| Crystal | Space group | System | Theory | Remark | Electron drift velocity at 300 kV/cm [10⁷ cm/s] | Electron ⟨E⟩ at 300 kV/cm [eV] | Electron ⟨v⟩ over the first 50 nm travelled at F = 300 kV/cm [10⁷ cm/s] | Electron drift mobility in the field direction from Monte Carlo simulation [cm² V⁻¹ s⁻¹] |
|---|---|---|---|---|---|---|---|---|
| PbGe5O12 | #162 | bands: hse06, direction: fastest, kelvin: 300, field: 300, length: 50, alpha: 0.46 | ensemble Monte Carlo (on r2SCAN's valleys corrected by HSE06, with an input set by hand) | with an input chosen by hand | 2.84 | 0.426 | 2.95 | 520 |